formula, method, remark, "κ_min (Cahill-Pohl, 300 K) [W m⁻¹ K⁻¹]", Cahill minimum lattice thermal conductivity κ_min at high temperature [W m⁻¹ K⁻¹], vL [km/s], transverse speed of sound [km/s]
amorphous Si79N11C10 at 2.364 g/cm³, r2SCAN+rVV10, a learned potential made the glass, 1.1, 1.4, 7.73, 4.67